DFT results

Within optB88-vdW, Cu2ZnTiS4 (space group I-4, tetragonal) is found to have a Debye temperature ΘD from the average sound velocity of 278.8 K.
TlHgI (space group P4/nmm, tetragonal) was studied in r²SCAN+rVV10, where its E_hull equals 37 meV per atom, its E_coh per atom equals 1.96 eV atom⁻¹, its ρ equals 8.50 g/cm^3 and its heat of formation with spin-orbit effects included equals -0.372 eV atom⁻¹.
YMg2Ga4 (space group C2/c, monoclinic) was studied in r2SCAN meta-GGA, where its closest Ga–Ga contact distance equals 2.44 Å, its dNN(Mg–Ga) equals 2.77 Å and its dNN(Y–Ga) equals 3.12 Å.
Within r2SCAN meta-GGA, Ag2Ir3O8 (space group C2/m, monoclinic) is found to have an intraband plasma frequency of 1.02 eV, a Fermi velocity vF (rms) of 1.16 ×10⁵ m/s, a product of resistivity and mean free path of 59.4 ×10⁻¹⁶ Ω m², a minimum plasma frequency of 0.59 eV, a plasma frequency along the direction where it is highest of 1.21 eV and a best-axis ρλ of 44.5 ×10⁻¹⁶ Ω m².
La2NiCu3Sn4 (space group P-4m2) was studied in r2SCAN meta-GGA, where its bare Drude plasma energy equals 4.25 eV, its smallest principal value of unscreened ħω_p equals 3.15 eV, its lowest plasmon frequency equals 13.18 eV, its LSPR quality factor −ε′/ε″ (λ = 633 nm) equals 0.07, its opaque-surface solar absorptance α_sol equals 42 % and its T_vis of a 10 nm film equals 28 %.
PbNi2InO6 (space group R3) was studied in r2SCAN meta-GGA, where its magnetic moment equals 0.3 μB per atom.
OF2 (oxygen difluoride) (space group Imm2, orthorhombic) was studied in r²SCAN+rVV10, where its ΔEf equals 0.0 eV atom⁻¹.
ScTiSnC (space group P-3m1, trigonal) was studied in r2SCAN meta-GGA, where its lightness (L*) equals 77, its colour parameter a* equals -2, its b* equals 7 and its CIELAB chroma C* equals 7.
Within r2SCAN meta-GGA, LiAuPbTe2 (space group P2/c, monoclinic) is found to have a volume per atom of 30 Å^3/atom.
Within DFT (PBEsol), Cs2BaCaZnSe4 (space group Cm) is found to have a total (electronic + ionic) dielectric constant of 13.
CsY2InSe4 (space group P-6m2) was studied in r²SCAN+rVV10, where its electron mass m* in the basal (ab) plane equals 0.49 m_e and its electron effective mass along c equals 35 m_e.
Within r²SCAN with HSE06 band edges, a missing lithium atom in LiSbF6 (lithium hexafluoroantimonate) (space group R-3, rhombohedral) (in the growth limit that most favours this defect) (remark: further charges may be stable) is found to have a defect formation enthalpy with the Fermi energy at midgap of 0.12 eV.
Cr2CoIr9 (space group P4/mmm, tetragonal) was studied in r2SCAN meta-GGA, where its cobalt electric field gradient (Vzz) equals -0.72 ×10²¹ V/m², its quadrupole asymmetry parameter for cobalt equals 0.00, its magnitude of the Co quadrupole coupling constant equals 7.30 MHz and its highest NQR transition frequency for Co equals 1.56 MHz.
Within r2SCAN meta-GGA, NiAs-type SnCu ([0001], [11-20] shear strain component = +3%) is found to have a DOS near EF (about ±0.2 eV) of 0.318 states/eV per atom, an average vF of 11.75 10⁵ m/s, an energy difference ΔE with respect to the unstrained lattice of 2.697 meV per atom and a shearing stress (τ) of 1.611 GPa.
a-Se50Te30Ge20 was studied in r²SCAN+rVV10 (remark: a learned potential made the glass; this method failed its lab check; its conductivities tend to be low), where its κAF(300 K) equals 0.124 W/(m·K) and its thermal diffusivity α at 300 K equals 0.104 mm²/s.
A neutral missing barium atom in Ba2MgBiO6 (space group Fm-3m, cubic) (30-atom simulation cell) was studied in r2SCAN meta-GGA, where its DOS near EF (about ±0.4 eV) equals 0.875 states/eV per atom.
Within HSE06 hybrid DFT, Mg2BiAsO6 (space group Cmcm) is found to have a theoretical energy band gap of 4.9 eV.
Sr2Mg2HfScPt4 (space group C222, orthorhombic) was studied in optPBE-vdW, where its volume per atom equals 23 Å^3/atom.
Te substituting for Br in CuH6N2Br (space group C2/c) (16.7% Te) was studied in DD-r²SCANH, where its theoretical maximum gap around the Fermi energy equals 2.265 eV, its theoretical energy separation between the highest filled and lowest empty states equals 2.016 eV, its total spin magnetic moment of the cell equals 1 Bohr magnetons and its largest on-site spin moment equals 0.249 Bohr magnetons.
Within PET-OMat-S+D3(BJ) (machine-learned potential), C8H28F6N2O4V2 (space group P-1, triclinic) (at a pressure of 1 GPa) is found to have a softest optical mode frequency at q = 0 (negative if unstable) of 39.94 cm-1.
KAg2GaF6 (space group P2_1/c, monoclinic) was studied in r2SCAN meta-GGA, where its energy spacing of the two uppermost valence bands equals 0.00 eV.
Y4GeO8 (space group Pnma, orthorhombic) was studied in r2SCAN meta-GGA, where its vib. free energy (50 K) equals 64 meV per atom, its vib. free energy (100 K) equals 63 meV per atom, its vib. free energy (200 K) equals 54 meV per atom, its vib. free energy (298 K) equals 38 meV per atom, its vib. free energy (600 K) equals -49 meV per atom and its vib. free energy (1000 K) equals -221 meV per atom.
Within r2SCAN meta-GGA, Bi2TiO5 (space group C2/c, monoclinic) is found to have an E_hull of 62 meV per atom, an E_coh per atom of 4.95 eV atom⁻¹, a ρ of 7.00 g/cm^3 and a heat of formation with spin-orbit effects included of -1.898 eV atom⁻¹.
Within r2SCAN meta-GGA, the (0001) surface of MgIrAsO6 (space group P-31c) (ending in half a plane of Mg over 3 O) is found to have an electron work function of 7.2 eV.